When Cu5Sn2S7 (space group C2) is calculated with DFT (r2SCAN), the incompressibility is 78 GPa.